With r2SCAN, we obtain for Sb2 Sn1 Ti5 [I4/mcm] a partial DOS of Ti 3d states at EF per eV and Ti atom of 1.28, a partial DOS of Sn 5s states at EF per eV and Sn atom of 0.004, a partial DOS of Sn 5p states at EF per eV and Sn atom of 0.076, a partial DOS of Sb 5s states at EF per eV and Sb atom of 0.009 and a partial DOS of Sb 5p states at EF per eV and Sb atom of 0.066. Calculations on ordered LaRh2Sb0.5As1.5 [P-4m2] with r2SCAN yield a partial DOS of La 5d states at EF per eV and La atom of 0.56, a partial DOS of La 4f states at EF per eV and La atom of 0.11, a partial DOS of Rh 4d states at EF per eV and Rh atom of 0.56, a partial DOS of Sb 5s states at EF per eV and Sb atom of 0.050, a partial DOS of Sb 5p states at EF per eV and Sb atom of 0.25 and a partial DOS of As 4s states at EF per eV and As atom of 0.039. With Boltzmann equation in r2SCAN, with Co's mass set to 27, we obtain for MgCo2O4 [P4122] (temperature: 300, mass of: Co, mass: 27.0) (remark: without scattering by spins) an average lattice thermal conductivity at 300 K (BTE, r2SCAN) with the atomic mass of one element changed of 34.15 W/m·K, a phonon thermal conductivity κph in the highest-κ direction at 300 K, from the Boltzmann equation with r2SCAN and a modified mass for one element of 35.46 W/m·K, a minimum over directions of the lattice thermal conductivity κl at 300 K from r2SCAN Boltzmann transport with mass substitution on one element of 33.49 W/m·K, a κL,max/κL,min at 300 K (r²SCAN, BTE, mass of one element modified) of 1.06, an isotopically pure average lattice thermal conductivity at 300 K (r2SCAN, BTE, one element's mass changed) of 34.62 W/m·K and a lattice thermal conductivity along the a axis at 300 K from the Boltzmann transport equation in r2SCAN with the atomic mass of one element changed of 33.49 W/m·K. Calculations on Ge1 Pd2 Y1 [Pnma] with r2SCAN yield a N(EF) of 0.34 per eV per atom. Calculations on C20H34N4O4S2 [P-1] with r2SCAN+rVV10 yield a DOS effective mass md* of the conduction band of 1.9 m_0, an effective density of states for electrons at T = 300 K of 6.4e+19 per cm³, an energy separation to the next conduction band of 0.58 eV, a valence-band hole effective mass of 13 m_0, a hole DOS effective mass of 13 m_0 and an effective DOS Nv (T = 300 K) of 1.1e+21 per cm³. Calculations on InAu2Sb [R-3m] (+1.6% uniaxial strain along [1-100]) with HSE06 yield a volume of 23.0 Å^3/atom. Calculations on Ir1 Nb2 Te6 [C2/m] with r2SCAN+rVV10 yield a Te 5p orbital occupancy per atom of 4.1 and a tellurium 5p band centre (filled states only, Fermi level at zero) of -2.99 eV. With r2SCAN, we obtain for La1 Pd4 Se2 [P42/mnm] a partial DOS of La 5d states at EF per eV and La atom of 0.26, a partial DOS of La 4f states at EF per eV and La atom of 0.068, a partial DOS of Pd 4d states at EF per eV and Pd atom of 0.56 and a partial DOS of Se 4p states at EF per eV and Se atom of 0.37. Calculations on MgCdPdF6 [P-31c] with r2SCAN yield a Bader volume averaged over Mg sites of 4.5 Å3, a Bader volume averaged over Cd sites of 14.5 Å3, a Bader volume averaged over Pd sites of 15.1 Å3 and a Bader volume averaged over F sites of 14.1 Å3. Calculations on Cl1 Eu1 H1 O1 [P63mc] with r2SCAN yield a DOS effective mass md* of the conduction band of 0.28 m_0, an effective density of states for electrons at T = 300 K of 3.6e+18 per cm³, a splitting between the lowest CB and the next like-spin CB of 0.72 eV, an exchange splitting between the conduction band minima of the two spin channels of 0.28 eV, a valence-band hole effective mass of 26 m_0 and a hole DOS effective mass of 23 m_0. With G0W0+BSE, we obtain for ordered Ba0.5Sr0.5O2 [C2/m] (at 8 GPa) a binding energy E_bind of the lowest momentum-direct exciton of 1.503 eV, a reflectance at 589 nm of 8.939 % and a refractive index at a wavelength of 589 nm of 1.853. Calculations on amorphous tantalum germanium lead oxide (Ge/(Ta+Ge+Pb) = 0.27, Pb/(Ta+Ge+Pb) = 0.21) with r2SCAN+rVV10 (remark: a learned potential made the glass) yield a mass density ρm of 6.894 g cm⁻³, a Young's modulus (Y) of 66.169 GPa, an avg. CN of cations of 5.325, a mean bond length ⟨d⟩ of 2.073 Å and a per-atom formation energy of -2.461 eV atom⁻¹. Calculations on C13H10CdFNO5 [P-1] with r2SCAN+rVV10 yield an effective electron mass in the a direction of 4.3 m_0. With r2SCAN, we obtain for B1 Ni6 Zn2 [Fm-3m] an unscreened Drude ħω_p of 3.19 eV, a lowest plasmon energy of 15.87 eV, a −ε′/ε″ (633 nm) of 0.59, an opaque-surface solar absorptance α_sol of 36 %, a luminous transmittance T_lum for a 10 nm thin film of 30 % and an absorptive part ε2 of the interband dielectric function averaged from 800 to 2500 nm of 58. Calculations on Al3 Cu2 Rh1 Sc1 Zr2 [Amm2] with PBEsol yield a volume of 16.5 Å^3/atom. With r2SCAN+U, we obtain for Cr2 F2 Li3 O8 P2 [P-1] a Cr 3d orbital occupancy per atom of 4.2, a VBM-referenced center of mass of the occupied Cr 3d partial DOS of -3.20 eV, a P 3p orbital occupancy per atom of 1.1, a VBM-referenced center of mass of the occupied P 3p partial DOS of -7.89 eV, an O 2p orbital occupancy per atom of 5.1 and a VBM-referenced center of mass of the occupied O 2p partial DOS of -5.62 eV. With r2SCAN, we obtain for Co2 Ir1 Zr3 [Cmmm] a partial DOS of Zr 4d states at EF per eV and Zr atom of 0.74, a partial DOS of Co 3d states at EF per eV and Co atom of 0.22 and a partial DOS of Ir 5d states at EF per eV and Ir atom of 0.36. With HSE06, we obtain for C14H15N3 [P-1] a computed smallest direct gap of 1.98 eV and a computed band gap with SOC of 1.92 eV. With r2SCAN+U, we obtain for Mn3 O10 Si3 [C2/c] a Mn 3d orbital occupancy per atom of 5.0, a VBM-referenced center of mass of the occupied Mn 3d partial DOS of -3.34 eV, a Si 3p orbital occupancy per atom of 0.9, a VBM-referenced center of mass of the occupied Si 3p partial DOS of -5.52 eV, an O 2p orbital occupancy per atom of 5.1 and a VBM-referenced center of mass of the occupied O 2p partial DOS of -3.93 eV. With r2SCAN+rVV10, we obtain for Ba1 S3 Sr2 [P-3m1] (at 300 K) a frequency at which the normalised accumulated lattice thermal conductivity for 100 nm crystallites reaches 50% of 72 cm⁻¹ and a frequency at which the normalised accumulated lattice thermal conductivity for 100 nm crystallites reaches 90% of 146 cm⁻¹. Calculations on Au4 Cu1 Pd4 [I4/mmm] with r2SCAN yield a (ρλ)_max (worst transport axis) of 10.4 ×10⁻¹⁶ Ω m². Calculations on the LaRh2(111)/Li2S(111) interface with r2SCAN+rVV10 (remark: this method failed a lab check: work of separation) yield an ideal work of separation of 1.22 J m⁻². With r2SCAN, we obtain for Cu1 Pb1 Sm1 [P63mc] an average partial charge on samarium by Bader partitioning of 1.47 e, an average partial charge on copper by Bader partitioning of -0.50 e and an average partial charge on lead by Bader partitioning of -0.97 e. With r2SCAN, we obtain for Ba2 Ir1 O6 Pb1 [C2/m] a Bader volume averaged over Ba sites of 23.7 Å3, a Bader volume averaged over Pb sites of 19.0 Å3, a Bader volume averaged over Ir sites of 10.6 Å3 and a Bader volume averaged over O sites of 13.7 Å3. Calculations on Al1 N1 Nb2 [P63/mmc] with HSEsol yield a density of electronic states g(E) within roughly 0.2 eV on either side of the Fermi level of 0.197 states/eV per atom. Calculations on Ag2 Cu1 Pt1 [Pmm2] with r2SCAN yield a distance between the nearest platinum and copper atoms of 2.65 Å, a distance between the nearest platinum and silver atoms of 2.72 Å and a distance between the nearest copper and silver atoms of 2.77 Å. With r2SCAN, we obtain for Ag1 Pt2 Zn6 [C2/m] a bare plasma frequency ωpl of 6.72 eV, a root-mean-square Fermi velocity of 9.17 ×10⁵ m/s, a product of resistivity and mean free path of 10.7 ×10⁻¹⁶ Ω m², a lowest free-carrier plasma energy of 6.23 eV, a highest plasma frequency ωp in any direction of 7.52 eV and a ρλ along the most favorable axis of 8.97 ×10⁻¹⁶ Ω m². Calculations on RhPt6Al [P4/mmm] with r2SCAN yield an absorption cross section per particle volume (C_abs/V) for a small sphere immersed in water, 400 to 700 nm of 13 μm²/μm³ and an absorption cross section per particle volume (C_abs/V) for a small sphere immersed in water, 700 to 1350 nm of 3.2 μm²/μm³. Calculations on Ba1 S3 Sn2 [Pm] with r2SCAN+rVV10 yield a conduction-band effective mass of 0.47 m_0. With r2SCAN with HSE06 band edges, we obtain for Li on Mg's site in CaMg2As2 [P-3m1] a transition level ε(-1/0) measured from the VBM of 0.03 eV and a transition level ε(-1/0) measured down from the CBM of 1.88 eV. With r2SCAN, we obtain for Ta1 Zr1 [P4/nmm] a magnitude of the Ta quadrupole coupling constant of 1209 MHz and a highest-frequency Ta NQR line of 259 MHz. With r2SCAN+rVV10 shifted to the HSE06 gap, we obtain for F6 Ga1 Rh1 [C2/m] a direct absorption onset at α = 1 μm⁻¹ of 4.37 eV, a computed onset–gap separation (E_onset − E_gap) of 0.25 eV, a direct absorption onset at α = 10 μm⁻¹ of 4.79 eV, an α at 589 nm (direct transitions only) of 0.00 per μm and an ideal PCE at 0.5 μm absorber thickness (direct transitions only) of 0.0 %.